First-principles data

Compound & Symmetry & Method & Result \\
\hline
Sr$_4$ZnSi$_3$ & Pmm2 & r²SCAN & absorptive part ε$_2$ of the interband dielectric function averaged from 800 to 2500 nm 14 \\
Ti(0001) on Sr-ended SrHfO3(010) (orthorhombic perovskite structure) & - & r2SCAN+rVV10 with HSE06 band edges & Φ$_{Bn}$ 1.15 eV \\